DFT results

Within r2SCAN shifted to the HSE06 gap, H₂KO₃PS (#8) is found to have a refractive index at long wavelengths of 1.67, an electronic permittivity of 2.78, a refractive index at 589 nm of 1.69, a birefringence at long wavelengths of 0.136, a birefringence at 589 nm of 0.146 and a Abbe number of 45.
Within r2SCAN+rVV10 shifted to the HSE06 gap, AcCeCs₂S₄ (#10) is found to have a refractive index at long wavelengths of 1.97, an electronic permittivity of 3.87, a refractive index at 589 nm of 2.01, a birefringence at long wavelengths of 0.059, a birefringence at 589 nm of 0.068 and a Abbe number of 28.